Tl3Zn2SnF9 in P-3m1 by DFT (r2SCAN) → hole effective mass m_h* in the (001) plane 2.0 m_0, c-axis hole effective mass 3.3 m_0
Na3LiH4 in Cmmm by DFT (r2SCAN) → c-axis hole effective mass 0.85 m_0, hole effective mass along the a axis 0.96 m_0, m_h* along b 3.2 m_0
Fe5Cr(PO4)6 in R3 by r2SCAN+U → hole effective mass m_h* in the (001) plane 46 m_0
CsNa2Tl3Cl6 in C2/m by r2SCAN+rVV10 → c-axis hole effective mass 1.5 m_0, m_h* along b 1.7 m_0, effective hole mass m_h along the reciprocal axis a* 22 m_0
Ba2Ag2SeSF2 in P4mm by DFT (r2SCAN) → hole effective mass m_h* in the (001) plane 0.70 m_0
YSeCl in Pmmn by r2SCAN+rVV10 → hole effective mass along the a axis 0.39 m_0, m_h* along b 0.75 m_0, c-axis hole effective mass 31 m_0
Sb(SH)S in Pnma by r2SCAN+rVV10 → m_h* along b 0.59 m_0, c-axis hole effective mass 0.70 m_0, hole effective mass along the a axis 1.4 m_0
SrLa5F17 in P1 by DFT (r2SCAN) → effective hole mass along a direction tilted 2° from the c axis 1.9 m_0, hole effective mass at 12° from the b axis 14 m_0, hole effective mass at 12° from the a* axis 19 m_0
Ir2S2BrCl in Pmm2 by r2SCAN+rVV10 → m_h* along b 0.067 m_0, hole effective mass along the a axis 1.3 m_0, c-axis hole effective mass 1.4 m_0
Cd3Tl2Sb3 in C2/m by r2SCAN+rVV10 → m_h* along b 0.23 m_0, hole effective mass at 20° from [101] 0.33 m_0, hole effective mass at 3° from [10−1] 0.69 m_0
AgP2 in P21/c by DFT (r2SCAN) → m_h* along b 0.24 m_0, hole effective mass at 9° from the c* axis 0.29 m_0, hole effective mass m_h* at 9° from [100] 1.6 m_0
TlPr(SeO3)2 in C2/c by DFT (r2SCAN) → hole effective mass m_h* at 4° from [100] 2.0 m_0, m_h* along b 2.1 m_0, hole effective mass at 4° from the c* axis 21 m_0
CsKSiSe2S in C2/m by r2SCAN+rVV10 → m_h* along b 3.1 m_0, hole effective mass at 12° from the a* axis 3.3 m_0, effective hole mass along a direction tilted 12° from the c axis 5.6 m_0
C11H18N2O2 in P-1 by r2SCAN+rVV10 → c-axis hole effective mass 2.5 m_0
C8H14O12Sr2 in P21/c by r2SCAN+rVV10 → m_h* along b 8.8 m_0, hole effective mass at 7° from the c* axis 11 m_0, hole effective mass m_h* at 7° from [100] 24 m_0
CsNaHgS2 in Cmme by r2SCAN+rVV10 → m_h* along b 0.99 m_0, c-axis hole effective mass 1.7 m_0, hole effective mass along the a axis 30 m_0
C19H16N4S in P-1 by r2SCAN+rVV10 → hole effective mass at 28° from [111] 4.1 m_0, effective hole mass along a direction tilted 20° from the c axis 12 m_0, hole effective mass at 19° from [1−1−1] 20 m_0
SrHgGeS4 in Ama2 by r2SCAN+rVV10 → m_h* along b 0.38 m_0, c-axis hole effective mass 0.97 m_0, hole effective mass along the a axis 3.0 m_0
Pb4SnS5 in I4/mmm by r2SCAN+rVV10 → hole effective mass m_h* in the (001) plane 0.14 m_0, c-axis hole effective mass 0.23 m_0
ordered Rb0.4Na0.6I in C2/m by r2SCAN+rVV10 → effective hole mass along a direction tilted 15° from the c axis 0.79 m_0, hole effective mass at 15° from the a* axis 3.4 m_0, m_h* along b 8.2 m_0
Ra2BiAmO6 in C2/m by DFT (r2SCAN) → hole effective mass at 9° from the c* axis 0.71 m_0, m_h* along b 0.80 m_0, hole effective mass m_h* at 9° from [100] 0.88 m_0
C6H12MnN8O2 in C2/c by r2SCAN+rVV10 → m_h* along b 1.7 m_0, c-axis hole effective mass 22 m_0
Rb2KAmCl6 in R-3m by r2SCAN+rVV10 → hole effective mass m_h* in the (001) plane 15 m_0
MgSO4·5H2O in P-1 by r2SCAN+rVV10 → hole effective mass m_h* at 9° from [100] 4.7 m_0, hole effective mass at 7° from [01−1] 11 m_0
NaTlGa2Cl8 in R-3 by r2SCAN+rVV10 → hole effective mass m_h* in the (001) plane 12 m_0, c-axis hole effective mass 7.8 m_0
CsLi6IrO6 in R-3m by DFT (r2SCAN) → hole effective mass m_h* in the (001) plane 9.6 m_0, c-axis hole effective mass 14 m_0
Sr3UN4 in P2/c by DFT (r2SCAN) → hole effective mass at 3° from [101] 1.4 m_0, m_h* along b 1.5 m_0, hole effective mass at 2° from [10−1] 6.8 m_0
CsRbTlSb in Imm2 by r2SCAN+rVV10 → hole effective mass along the a axis 0.53 m_0, c-axis hole effective mass 0.54 m_0, m_h* along b 2.4 m_0
Cu2InGaTe2Se2 in C2 by r2SCAN+rVV10 → hole effective mass along the a axis 0.35 m_0, m_h* along b 0.67 m_0, hole effective mass perpendicular to the ab plane 1.1 m_0
SbH3SO4F6 in P-1 by r2SCAN+rVV10 → hole effective mass m_h* at 30° from [100] 37 m_0
Ba3Mg2Bi4 in C2/m by r2SCAN+rVV10 → hole effective mass at 4° from [10−1] 0.29 m_0, m_h* along b 0.38 m_0, hole effective mass at 17° from [101] 1.4 m_0
TmSc3(BO3)4 in P-1 by DFT (r2SCAN) → hole effective mass at 16° from [011] 2.2 m_0, hole effective mass at 15° from the a* axis 2.5 m_0, hole effective mass at 10° from [01−1] 4.1 m_0